DFT results

Calculations on Li2Nb2Se3S (space group P3m1) with MS2 yield a cell volume of 139.5 Å³, a number of formula units Z of 1 and a volume per atom of 17.43 Å³.